Simulation summary

compound; symmetry; case; method; remark; result
HfZrO4; Pc; Si on Hf's site next to a vacancy of O, an ordered alloy; PBE0; some electrons of Si_Hf(-2) may be the host's own; pairing energy for Si_Hf (q = -2) + V_O (q = 0) → (Si_Hf–V_O) (q = -2) (positive = bound) 1.00 eV
Er5Ni2Te2; Cmcm; -; DFT-r2SCAN; -; "spectral position of the reflectivity minimum 400 nm; R at the reflectance dip 35 %"
monoclinic La3PdZn; #12; -; DFT-r2SCAN; -; "ε2^inter(0.5 eV) 78; ε2^inter(0.75 eV) 55; ε2^inter(1 eV) 42; ε2^inter(1.25 eV) 37; ε2^inter(1.5 eV) 32; ε2^inter(2 eV) 23"
orthorhombic Ba4MgTa10O30; #44; -; DFT-r2SCAN; -; effective mass of electrons 0.63 m₀